When tetragonal RhCo2Ir2Al5 (P4/mmm, #123) (on the lattice of RhCo2Ni2Al5) is calculated with PBEsol+DMFT, the electronic heat capacity coefficient is 11.43 mJ/(mol K²).
When monoclinic In2ZrS3 (P21/m, #11) is calculated with r2SCAN+rVV10, the C_V at 50 K is 57.6 J/(mol K), the C_V at 100 K is 98.4 J/(mol K), the C_V at 200 K is 131.4 J/(mol K), the C_V at 298 K is 140.4 J/(mol K), the C_V at 600 K is 147.6 J/(mol K) and the C_V at 1000 K is 148.8 J/(mol K).
When CaMg30AlO32 (P4/mmm) is calculated with r2SCAN, the E above hull is 57 meV/atom, the cohesive energy of the solid is 5.23 eV/atom, the DOS at E_F is 0.03 per eV per atom, the band-structure Sommerfeld coefficient γ_band is 3.8 mJ/(mol K²) and the ρ is 3.56 g/cm³.
When Ti4WC4 (I4/m) is calculated with PBEsol+DMFT at 600 K with a fixed double counting, the magnetic-ion PDOS normalized to the total DOS at the poorer DMFT gap edge (0 when the gap is absent or determined by a wide band) is 0.00 % and the electronic heat capacity coefficient by DMFT is 8.73 mJ/(mol K²).
We ran r2SCAN on rhombohedral Cu2TeSe (R3m, #160) and found that its E above hull is 30 meV/atom, its cohesive energy of the solid is 3.26 eV/atom, its DOS at E_F is 0.80 per eV per atom, its band-structure Sommerfeld coefficient γ_band is 7.48 mJ/(mol K²), its ρ is 6.19 g/cm³ and its heat of formation with spin-orbit effects included is -0.117 eV/atom.
We ran r2SCAN on cubic ZrRhZnIn (F-43m, #216) and found that its E above hull is 61 meV/atom, its cohesive energy of the solid is 4.30 eV/atom, its DOS at E_F is 0.38 per eV per atom, its band-structure Sommerfeld coefficient γ_band is 3.56 mJ/(mol K²) and its ρ is 9.02 g/cm³.
We ran PBEsol+DMFT on the (100) surface of TaCo2Ni (I-4m2) (5.4 Å film) and found that its electronic heat capacity coefficient is 28.156 mJ/(mol K²).
We ran r2SCAN+rVV10, harmonic on rhombohedral BeInAsTe (R3m, #160) and found that its r2SCAN first phonon gap ω_top/ω_bottom (no gap = 1) is 1.05, its vibrational zero-point energy at the r²SCAN level is 38.2 meV/atom and its S_vib(298 K, r2SCAN) is 131.6 J/(mol K).
We ran PBEsol+DMFT on orthorhombic Cr2Co3Ir3 (Fmmm, #69) (+2.25% uniaxial strain along [100]) and found that its electronic heat capacity coefficient is 47.128 mJ/(mol K²).
When rhombohedral Ni3Rh2 (R-3m, #166) is calculated with r2SCAN, the E above hull is 43 meV/atom, the cohesive energy of the solid is 4.93 eV/atom, the DOS at E_F is 0.95 per eV per atom, the band-structure Sommerfeld coefficient γ_band is 11.20 mJ/(mol K²) and the ρ is 10.44 g/cm³.
We ran PBEsol+DMFT on orthorhombic TiCo2Zn3 (Cmmm, #65) (on the lattice of MnCo2Zn3) and found that its electronic heat capacity coefficient is 19.266 mJ/(mol K²).
We ran PBEsol+DMFT on rhombohedral HfZrVSe6 (R3, #146) and found that its electronic heat capacity coefficient is 54.180 mJ/(mol K²).